DFT results

| crystal | space group | theory | unit-cell volume (hexagonal axes) [Å³] | number of formula units Z |
|---|---|---|---|---|
| LuC3O6H3 | R3m, #160 | r2SCAN | 355.4 | 3 |